First-principles data

Calculations on BaPd2Pb2 (I4/mmm) with DFT (r2SCAN) yield a cell volume (Z = 2) of 271.7 Å³.